Computed values

Task: estimate the r²SCAN+rVV10 with HSE06 band edges result for an interstitial Ta atom in rhombohedral Sb₂Te₃ in R3̄m, No. 166 (optimal growth conditions for forming the defect).
Answer: formation energy (charge +3, Fermi level at VBM) 2.04 eV and formation energy (charge +2, Fermi level at VBM) 2.12 eV

Q: What does r²SCAN+rVV10 with HSE06 band edges give for N on Se's site in WMoSe2S2 in P-6m2 (in the growth that favours it most)?
A: The formation energy (charge 0, Fermi level at VBM) is 1.42 eV and the formation energy (charge -1, Fermi level at VBM) is 1.85 eV.

Q: What does r²SCAN with HSE06 band edges give for an interstitial H atom in 8H-SiC (optimal growth conditions for forming the defect)?
A: The formation energy (charge +1, Fermi level at VBM) is 1.30 eV, the formation energy (charge 0, Fermi level at VBM) is 3.72 eV and the formation energy (charge -1, Fermi level at VBM) is 4.88 eV.

Task: estimate the r²SCAN with HSE06 band edges result for Na vacancy in Na2Mg2NiH6 in Pnma (site 4c at 0.33 0.25 0.56, in equilibrium with the phases into which the crystal would decompose).
Answer: formation energy (charge 0, Fermi level at VBM) 1.74 eV and formation energy (charge -1, Fermi level at VBM) 1.83 eV

Task: estimate the r²SCAN with HSE06 band edges result for a Fe-for-Mg substitution in cubic MgLi₂Si in P4̄3m, No. 215 (3c site (0, 0.5, 0.5), most favorable growth conditions for this defect).
Answer: formation energy (charge +2, Fermi level at VBM) 1.55 eV, formation energy (charge +1, Fermi level at VBM) 0.91 eV, formation energy (charge 0, Fermi level at VBM) 1.09 eV and formation energy (charge -1, Fermi level at VBM) 1.52 eV

Task: estimate the r²SCAN with HSE06 band edges result for O vacancy in MoO3 in P63/m (site 6h at 0.01 0.28 0.25, in equilibrium with the phases into which the crystal would decompose) (remark: further charges may be stable).
Answer: formation energy (charge +2, Fermi level at VBM) -2.61 eV, formation energy (charge +1, Fermi level at VBM) -0.65 eV and formation energy (charge 0, Fermi level at VBM) 2.89 eV

Task: estimate the r²SCAN with HSE06 band edges result for an Al-for-Ti substitution in triclinic SnTiCa₂Si₂O₁₀ in P1̄, No. 2 (optimal growth conditions for forming the defect).
Answer: formation energy (charge +1, Fermi level at VBM) 1.01 eV and formation energy (charge -1, Fermi level at VBM) 3.13 eV

Task: estimate the r²SCAN with HSE06 band edges result for Si on the Al site in low carnegieite (AlNaSiO₄) (4a position (0.03, 0.94, 0.75), optimal growth conditions for forming this defect) (remark: further charges may be stable).
Answer: formation energy (charge +1, Fermi level at VBM) -4.19 eV and formation energy (charge -1, Fermi level at VBM) 8.13 eV

Q: What does r²SCAN+rVV10 with HSE06 band edges give for a Cl-for-S substitution in rhombohedral P₂TeS₆ in R3, No. 146 (Wyckoff position 9b at (-0.01, 0.31, 0.97), most favourable chemical potential limit for the defect)?
A: The formation energy (charge +1, Fermi level at VBM) is -0.09 eV, the formation energy (charge 0, Fermi level at VBM) is 1.00 eV and the formation energy (charge -1, Fermi level at VBM) is 2.27 eV.

Task: estimate the r²SCAN with HSE06 band edges result for O vacancy in PdSeO4 in C2/c (site 8f at 0.18 0.08 0.78, in equilibrium with the phases into which the crystal would decompose) (remark: further charges may be stable).
Answer: formation energy (charge 0, Fermi level at VBM) 0.84 eV and formation energy (charge -1, Fermi level at VBM) 3.09 eV

Task: estimate the r²SCAN with HSE06 band edges result for a N-for-O substitution in cubic La₂O₃ (optimal growth conditions for forming the defect).
Answer: formation energy (charge +3, Fermi level at VBM) -2.79 eV, formation energy (charge +2, Fermi level at VBM) -1.76 eV, formation energy (charge 0, Fermi level at VBM) 1.65 eV and formation energy (charge -1, Fermi level at VBM) 3.85 eV

Task: estimate the r²SCAN with HSE06 band edges result for a missing O atom in brannerite-type V₂ZnO₆ in C2/m, No. 12 (Wyckoff position 4i (0.31, 0, 0.43), at the chemical potential limit that most favours the defect) (remark: further charges may be stable).
Answer: formation energy (charge +2, Fermi level at VBM) -3.60 eV and formation energy (charge +1, Fermi level at VBM) -1.35 eV

Q: What does r²SCAN with HSE06 band edges give for a Li-for-Zn substitution in tetragonal GaZn₂PN₄ in I4̄, No. 82 (Wyckoff 2c, x = 0, y = 0.5, z = 0.25, at equilibrium with the competing phases the host would decompose into) (remark: further charges may be stable)?
A: The formation energy (charge 0, Fermi level at VBM) is 2.21 eV and the formation energy (charge -1, Fermi level at VBM) is 2.75 eV.

Task: estimate the r²SCAN+rVV10 with HSE06 band edges result for a missing Sb atom in tetragonal ZnSiSb₂ in I4̄2d, No. 122 (optimal growth conditions for forming the defect).
Answer: formation energy (charge -2, Fermi level at VBM) 2.96 eV and formation energy (charge -3, Fermi level at VBM) 3.89 eV

Task: estimate the r²SCAN+rVV10 with HSE06 band edges result for Bi on the F site in tetragonal Bi₃Ca₅F in I4/mcm, No. 140 (optimal growth conditions for forming the defect) (remark: further charges may be stable).
Answer: formation energy (charge 0, Fermi level at VBM) 2.47 eV, formation energy (charge -1, Fermi level at VBM) 2.66 eV and formation energy (charge -2, Fermi level at VBM) 3.34 eV

Task: estimate the r²SCAN+rVV10 with HSE06 band edges result for a N-for-Se substitution in rhombohedral TeSe₂ in R3̄m, No. 166 (optimal growth conditions for forming the defect).
Answer: formation energy (charge +3, Fermi level at VBM) 3.10 eV, formation energy (charge +1, Fermi level at VBM) 3.75 eV and formation energy (charge -1, Fermi level at VBM) 3.59 eV